DFT results

r²SCAN run on hexagonal Ga2Ir3Ac in P6/mmm finished: line resistivity at 8 nm linewidth and 300 K (square cross-section, r2SCAN) = 11.0 uOhm cm
r²SCAN run on VSi2 in Ccce finished: line resistivity at 8 nm linewidth and 300 K (square cross-section, r2SCAN) = 49.6 uOhm cm